* CoFe₂S₆ in P2₁: r²SCAN+rVV10 volume per atom 14 Å3/atom